{"formula": "tetragonal ZnAc2BaO5", "sg": "No. 140", "xc": "r2SCAN", "electron density-of-states effective mass [m_0]": 0.97, "CB effective density of states at 300 K [cm⁻³]": 2.4e+19, "energy offset of the second conduction band from the first [eV]": 0.83, "effective hole mass [m_0]": 1.5, "m_dh* [m_0]": 2.5, "effective density of states in the valence band at 300 K [cm⁻³]": 9.8e+19}
{"formula": "monoclinic ZrO2", "sg": "P21/c", "case": "Si on Zr's site next to Y on Zr's site", "xc": "HSE06", "remark": "some electrons of Si_Zr–Y_Zr(-3) may be the host's own", "total spin moment for q = -3 [Bohr magnetons]": 0}